Computed values

tetragonal SnNi6Cr (No. 123) by r2SCAN meta-GGA => logarithmic volume derivative of the magnetic moment 1.90, B 191 GPa
tetragonal RhLaP (No. 109) by r2SCAN meta-GGA => bare conduction-electron plasma energy E_p 3.21 eV, minimum Drude plasma frequency over polarization directions 2.69 eV, lowest volume plasmon energy E_p 14.32 eV, opaque-surface solar absorptance α_sol 50 %, luminous transmittance of a 10 nm thick film 26 %, energy width ΔE of the hyperbolic window 0.00 eV